DFT results

hybrid DFT (HSE06) predicts that Pb2Co3Ir3Mn3Si in Imm2, no. 44 (remark: another spin order may be lower) has a magnetic moment of 16.36 μB/formula unit.
DFT-PBEsol predicts that UPt4B in P6/mmm (remark: another spin order may be lower) has a magnetic moment of 2.10 μB/formula unit.
DFT (r2SCAN) predicts that Ni3EuN3 in C2/c, no. 15 has a magnetic moment of 0.00 μB/formula unit.
DFT (r2SCAN) gives ZnTlF6 in R-3, no. 148 a magnetic moment of 1.00 μB/formula unit.
DFT (r2SCAN) predicts that La3Ca2Ge5 in Pnma, no. 62 (remark: the magnetic order is undecided) has a magnetic moment of 1.16 μB/formula unit.
WC gives Fe4NbSc in F-43m, no. 216 a magnetic moment of 5.95 μB/formula unit.
DFT (r2SCAN) gives CsAg2F7 in Pbcn a magnetic moment of 0.00 μB/formula unit.
r²SCAN+rVV10 gives Rb2LiMnH6 in P-3m1 a magnetic moment of 2.0 μB/formula unit.